Computed values

r2SCAN+D3(BJ)-ATM run on ilmenite-type O3TiZn (space group R-3) finished: unit cell volume (hexagonal axes, 30 atoms) = 306.9 Å³, volume per atom = 10.23 Å³
MACE-MPA-0 (machine-learned potential) run on HfNbO8Zr2 (space group Pmm2) finished: unit cell volume = 136.8 Å³, number of atoms in the cell = 12, volume per atom = 11.40 Å³
GGA-PBE run on Au3B2Ni5Pd2 (space group F-43m) finished: unit cell volume (Z = 8) = 1217 Å³
r²SCAN run on B2MgO6Sn (space group R-3c) finished: unit cell volume (hexagonal axes) = 590.4 Å³, number of atoms in the cell = 60